Computed values

formula, space group, theory, remark, result
gallium orthotantalate (GaTaO4), "I-4m2, tetragonal", MACE-MPA-0 (machine-learned potential), -, unit cell volume 150.5 Å³; number of atoms in the cell 12
W4Se5S3, "Cm, monoclinic", r2SCAN+D3(BJ), -, unit cell volume 470.7 Å³; number of formula units Z 2; volume per atom 19.61 Å³
BaAlBr6, "Fm-3m, cubic", AM05, -, unit cell volume (32 atoms) 1446 Å³
MgRh2Zn2, "P4/mbm, tetragonal", r2SCAN meta-GGA, -, unit cell volume 145.4 Å³; number of formula units Z 2
Ba3La4O9, "R-3, rhombohedral", r2SCAN meta-GGA, -, unit cell volume (hexagonal axes) 956.0 Å³; number of atoms in the cell 48; volume per atom 19.92 Å³
ZrMn6GaSi5, "P-6m2, hexagonal", DFT (PBEsol), -, unit cell volume 164.4 Å³; number of atoms in the cell 13
YMoO3, "Pnma, orthorhombic", r2SCAN meta-GGA, not the ground state, unit cell volume (20 atoms) 245.8 Å³; volume per atom 12.29 Å³
zinc silicon nitride (ZnSiN2), "I-42d, tetragonal", r2SCAN meta-GGA, -, unit cell volume 163.7 Å³; number of atoms in the cell 16
vacancy-ordered layered perovskite caesium bismuth bromide, -, r2SCAN+rVV10, -, unit cell volume 528.9 Å³; number of formula units Z 1
Li4ScTaO6, "Immm, orthorhombic", r2SCAN meta-GGA, -, unit cell volume 242.2 Å³; number of atoms in the cell 24
CoPdNi2, "R3m, rhombohedral", PET-OMat-S (machine-learned potential), -, "unit cell volume (hexagonal axes, 12 atoms) 145.2 Å³; volume per atom 12.10 Å³"
LiAl(TeO3)2, "P2_1, monoclinic", r2SCAN meta-GGA, -, unit cell volume (Z = 2) 261.0 Å³